First-principles data

With r2SCAN, we obtain for Gd$_2$W$_2$O$_9$ in Cmcm an absolute value of the spin moment μ$_S$ at the Gd site (SOC included) of 6.78 μB. With r²SCAN+rVV10 and r²SCAN, we obtain for RbAs in P2$_1$2$_1$2$_1$ a stiffness coefficient c$_{11}$ of 38.3 GPa, a stiffness coefficient c$_{12}$ of 11.1 GPa, a stiffness coefficient c$_{13}$ of 12.2 GPa, a stiffness coefficient c$_{22}$ of 29.3 GPa, a stiffness coefficient c$_{23}$ of 11.5 GPa and a stiffness coefficient c$_{33}$ of 29.6 GPa. With r²SCAN+rVV10, we obtain for NdYNBr$_3$ in C2/m a shortest Y–N bond length of 2.22 Å, a shortest Nd–N bond length of 2.40 Å, a shortest Y–Br bond length of 2.91 Å and a shortest Nd–Br bond length of 3.00 Å. Calculations on YbNi2As2 in I4/mmm (+2% biaxial strain in the (100) plane) with r2SCAN (remark: doubtful) yield a unit cell dimension c of 10.10 Å. Calculations on ScHfZrIn in P4/nmm with r2SCAN (remark: metallic, and in good metals electrons carry most of the heat) yield a bulk/shear modulus ratio of 1.93, a longitudinal wave velocity of 4.31 km/s, a transverse sound velocity of 2.39 km/s, an average speed of sound of 2.66 km/s, a Debye temperature of 281 K and a glass limit of κ$_{lat}$ of 0.64 W/m·K. With r²SCAN+rVV10 shifted to the HSE06 gap, we obtain for magnesium nitrate in P$\bar{3}$m1 a threshold energy for direct absorption of 1 per micrometer of 5.31 eV, a calculated absorption onset relative to the band gap of 1.41 eV, a threshold energy for direct absorption of 10 per micrometer of 6.23 eV, an α$_{dir}$(589 nm) of 0.00 per μm and a photovoltaic efficiency limit of a 0.5 μm film from direct optical transitions of 0.0 %. Calculations on the (10$\bar{1}$) MnCo$_4$Sn$_6$ surface in Cm with r2SCAN (remark: on the Mn side of (10−1), N next to Co and Mn, H to Co) yield an E$_{ads}$(dissociated NH$_3$, adjacent fragments, r2SCAN) of -1.17 eV. Calculations on SrMnAs2 in P4/nmm with r2SCAN yield a magnetic moment of 0.00 Bohr magnetons per atom.